Simulation summary

Sc5MoN6 (C2/m) by r2SCAN → bulk modulus 222 GPa
Ta₆Cr₅Fe (Immm, orthorhombic) by r2SCAN → states at the Fermi level per eV per atom of its element (Ta 5d) 0.35, states at the Fermi level per eV per atom of its element (Cr 3d) 0.80, states at the Fermi level per eV per atom of its element (Fe 3d) 0.34
C₁₂H₁₄CaN₂O₈ (C2/m, monoclinic) by r²SCAN+rVV10 → volume 9 Å³ per atom
Ti₂VC₂N (C2/m, monoclinic) by PBEsol (remark: doubtful: it relaxed to a cell whose proportions differ from the given one's by over 8%) → density of states within about 0.4 eV of the Fermi level 0.402 states/eV per atom, highest zone-centre vibration of the computed cell 721.9 cm⁻¹, energy of mixing from Ti3C2N and V3C2N in the Immm structure 9.235 meV/atom
V₄Ru₅Si (P4/mmm, tetragonal) by r2SCAN → volume 13 Å³ per atom
PuBr3-type NdBr₃ by r²SCAN+rVV10 (remark: without LO-TO splitting) → highest zone-center phonon 173 cm⁻¹
YBiOSe₂ (P4/nmm, tetragonal) by HSE06 → electronic permittivity 14.1, refractive index 3.76, birefringence 1.500, reflectance below the gap 0.336, electronic polarisability 22.7 Å³ per formula unit
CsErZnTe3 (Cmcm), (010) surface by r²SCAN+rVV10 (remark: 4f levels left out) → surface ionization energy 2.6 eV